1. Ba₂NiIrO₆ [Fm3̄m]: r2SCAN+U largest atomic moment 1.76 μB, magnetisation 0.45 T, lead of parallel spins over the best other order 4 meV per magnetic atom
2. NiSiP [P2₁/c]: DFT-PBE density 4.80 g/cm³, energy above competing phases 49 meV/atom, cohesive energy 4.62 eV/atom, states at Fermi level 0.14 per eV per atom
3. CaFe2O4-type NaCr₂O₄: r2SCAN+U largest atomic moment 2.19 μB, magnetisation 0.85 T, size of the spin polarisation at Fermi level 100 %, lead of parallel spins over the best other order 22 meV per magnetic atom
4. 3R-molybdenum disulfide [R3m], nanosheet, N = 4 layers: CHGNet 0.3.0+D3(BJ) (machine-learned potential) cleavage energy 0.5 J/m2